Simulation summary

crystal, symmetry, theory, remark, total magnetic moment [μB per formula unit]
SrSi2, P4332, r2SCAN, -, 0.00
Rb8Hg4InSn2VTe16, P-42m, r2SCAN+rVV10, -, 0.00
Al38VN39 (aluminum vanadium nitride), P31m, r2SCANh, the magnetic order is undecided, 2.00
Li3VO4 (lithium orthovanadate), I-42m, r2SCAN+U, -, 0.00
AgCuO2 (silver copper oxide), C2/m, r2SCAN, -, 0.00
B20 manganese monogermanide, -, HSE06, other calculations of this phase find no net moment, 2.71
V4O7, P-1, LAK, -, 6.00
intermetallic Ca2Cu2Sn3, Cmcm, r2SCAN, -, 0.00